ScMo [P4/nmm] by DFT-r2SCAN => volume 20 Å³ per atom